DFT results

Cs3NaBe2Cl8 (P-3m1) | r2SCAN+rVV10 | E(VB) − E(VB−1) 0.00 eV
potassium tetrabromozincate (P2_1) | r2SCAN and r2SCAN+rVV10 | index of refraction (polarization at polar angle 28° from z, azimuth 180° from x) 1.671 | index of refraction (polarization at polar angle 62° from z, azimuth 0° from x) 1.673 | refractive index for light polarized along the b axis 1.679
Zn4B6O13 (I-43m), holes | HSE06+SOC | Seebeck coefficient at 300 K and a carrier concentration of 1e+18 cm⁻³ 786 μV K⁻¹ | Seebeck coefficient at 300 K and a carrier concentration of 1e+19 cm⁻³ 588 μV K⁻¹ | Seebeck coefficient at 300 K and a carrier concentration of 1e+20 cm⁻³ 390 μV K⁻¹ | Seebeck coefficient at 300 K and a carrier concentration of 1e+21 cm⁻³ 192 μV K⁻¹
ScBe4C2N(001) slab (P2_1/m) | r2SCAN meta-GGA | specific surface energy 1.71 J/m²
Ti2Mn3Ge (P6_3/mmc) | r2SCAN meta-GGA | shear modulus 92 GPa | elastic modulus (E) 209 GPa
Ba2HfSe3S (Immm) | r2SCAN+rVV10 | electron effective mass along the a axis 0.17 m_0 | effective electron mass in the b direction 0.19 m_0
NiU2O6 (P321) | r2SCAN+U | V/N 13.3 Å^3/atom
FeSc2TaS6 (R3) | r2SCAN+rVV10 | largest local moment 3.08 μ_B | net magnetization 0.18 T | magnitude of the spin polarisation of the Fermi-level density of states 79 % | energy by which FM order is favored over the best competing order 7 meV per magnetic atom
Be2SnGeP4 (I-4), Be vacancy, Wyckoff 2c, x = 0, y = 0.5, z = 0.25, in the chemical potential limit that most favors the defect | r2SCAN with HSE06 band edges (remark: further charges may be stable) | formation energy at the VBM for charge state +2 1.40 eV | formation energy at the VBM for charge state +1 1.74 eV | formation energy at the VBM for charge state 0 2.47 eV | formation energy at the VBM for charge state -1 3.16 eV | formation energy at the VBM for charge state -2 3.93 eV
CsFe(HPO4)F2 (C2221) | r2SCAN+U | total magnetic moment per atom 0.00 Bohr magnetons per atom
Ni2AlSi (P2_1) | r2SCAN meta-GGA | total magnetic moment per atom 0.00 Bohr magnetons per atom
EuFeCoP2 (I-4m2) | DFT (PBEsol) | crystallographic density D_x 7.487 g/cm^3 | mean NN distance 2.348 Å | unit cell dimension a 3.699 Å | unit cell dimension c 10.66 Å | Eu-site bond length averaged over the 20 nearest neighbours 3.245 Å
Sc2TiAs3 (I4/mmm) | r2SCAN meta-GGA | V/N 19.4 Å^3/atom
NbAl2 (Cmmm) | r2SCAN meta-GGA | principal EFG component V_zz at the Nb site -4.18 ×10²¹ V/m² | asymmetry parameter of the electric field gradient at Nb 0.11 | magnitude of the Nb quadrupole coupling constant 32.3 MHz | Nb NQR frequency ν_NQR (highest line) 5.39 MHz
copper(I) sulfate (C2/c), temp. 300 K | r2SCAN meta-GGA | median phonon lifetime (heat-carrying modes, minimum-κ direction) 3.3 ps
SrCa2Pd (Cmcm) | r2SCAN meta-GGA | hyperbolic bandwidth 0.00 eV | interband ε_2 averaged over 800–2500 nm 35